DFT results

Calculations on In2BP3 (I-4m2) with DFT-LDA yield a volume of the conventional unit cell (Z = 2) of 235.8 Å³.
With GGA-PBEsol, we obtain for ruthenium monoboride (P6_3/mmc) a volume of the conventional unit cell (Z = 2) of 39.96 Å³.
Calculations on monoclinic cobalt diantimonide with MACE-MPA-0 (machine-learned potential) yield a volume of the conventional unit cell of 246.2 Å³ and a number of formula units Z of 4.
With PET-OMat-S (machine-learned potential), we obtain for LiBeN (P21/c) a volume of the conventional unit cell (Z = 4) of 102.6 Å³.